When Ba2SrZn3F12 (space group R-3m) is calculated with r²SCAN, the electron DOS effective mass is 0.51 m_e, the NC (300 K) is 9.2e+18 per cm³, the spacing of the two lowest CBs is 1.47 eV, the hole effective mass mh* is 2.2 m_e, the valence band DOS mass is 4.7 m_e and the Nv at 300 K is 2.6e+20 per cm³.
When Na2ThPuN4 (space group P2/m) is calculated with r²SCAN, the electron DOS effective mass is 7.6 m_e, the NC (300 K) is 5.3e+20 per cm³, the energy separation to the next conduction band of the same spin is 0.39 eV, the hole effective mass mh* is 1.4 m_e, the valence band DOS mass is 5.6 m_e and the Nv at 300 K is 3.3e+20 per cm³.
When double perovskite Nd₂NiMnO₆ is calculated with r2SCAN+U, the electron DOS effective mass is 2.0 m_e, the NC (300 K) is 7e+19 per cm³, the energy separation to the next conduction band of the same spin is 0.00 eV, the opposite-spin CB edge relative to the overall CB minimum is 0.96 eV, the hole effective mass mh* is 1.2 m_e and the valence band DOS mass is 1.8 m_e.
When TlMnPdCl₆ (space group P1) is calculated with r2SCAN+U+rVV10, the electron DOS effective mass is 4.1 m_e, the NC (300 K) is 2.1e+20 per cm³, the energy separation to the next conduction band of the same spin is 1.17 eV, the opposite-spin CB edge relative to the overall CB minimum is 1.20 eV, the hole effective mass mh* is 3.9 m_e and the valence band DOS mass is 2.2 m_e.
We ran r²SCAN on RaSbO₂Br (space group Cmcm) and found that its electron DOS effective mass is 1.3 m_e, its NC (300 K) is 3.8e+19 per cm³, its spacing of the two lowest CBs is 1.10 eV, its hole effective mass mh* is 3.2 m_e, its valence band DOS mass is 5.3 m_e and its Nv at 300 K is 3e+20 per cm³.
When Y₃OsO₇ (space group C222₁) is calculated with r²SCAN, the electron DOS effective mass is 2.8 m_e, the NC (300 K) is 1.2e+20 per cm³, the energy separation to the next conduction band of the same spin is 0.44 eV, the hole effective mass mh* is 3.6 m_e, the valence band DOS mass is 10 m_e and the Nv at 300 K is 8.3e+20 per cm³.
We ran r2SCAN+rVV10 on Rb₂HgO (space group Cm) and found that its electron DOS effective mass is 2.2 m_e, its NC (300 K) is 8e+19 per cm³, its spacing of the two lowest CBs is 2.26 eV, its hole effective mass mh* is 1.9 m_e, its valence band DOS mass is 4.5 m_e and its Nv at 300 K is 2.4e+20 per cm³.
We ran r²SCAN on chalcopyrite zinc germanium diarsenide and found that its electron DOS effective mass is 0.046 m_e, its NC (300 K) is 2.5e+17 per cm³, its spacing of the two lowest CBs is 0.81 eV, its hole effective mass mh* is 0.30 m_e, its valence band DOS mass is 0.43 m_e and its Nv at 300 K is 7e+18 per cm³. Experiment gives it a hole mass of 0.4 m_e (chalcopyrite).
We ran r2SCAN+rVV10 on CsGaSb2 (space group C2/c) and found that its electron DOS effective mass is 0.72 m_e, its NC (300 K) is 1.5e+19 per cm³, its spacing of the two lowest CBs is 0.96 eV, its hole effective mass mh* is 0.97 m_e, its valence band DOS mass is 1.9 m_e and its Nv at 300 K is 6.5e+19 per cm³.
We ran r2SCAN+U on CuMg₃₀MnO₃₂ (space group P4/mmm) and found that its electron DOS effective mass is 2.1 m_e, its NC (300 K) is 7.6e+19 per cm³, its energy separation to the next conduction band of the same spin is 3.64 eV, its opposite-spin CB edge relative to the overall CB minimum is 3.05 eV, its hole effective mass mh* is 36 m_e and its valence band DOS mass is 6.7 m_e.
When C₁₀H₈MnN₁₄ (space group P1̄) is calculated with r2SCAN+rVV10, the electron DOS effective mass is 8.3 m_e, the NC (300 K) is 6e+20 per cm³, the energy separation to the next conduction band of the same spin is 0.00 eV, the valence band DOS mass is 11 m_e, the Nv at 300 K is 9.7e+20 per cm³ and the ΔE to next VB (same spin) is 0.02 eV.
We ran r²SCAN on Ca₁₁Al₁₄O₃₂ (space group C2) and found that its electron DOS effective mass is 0.55 m_e, its NC (300 K) is 1e+19 per cm³, its spacing of the two lowest CBs is 1.19 eV, its valence band DOS mass is 23 m_e, its Nv at 300 K is 2.8e+21 per cm³ and its splitting of the top two valence bands is 0.00 eV.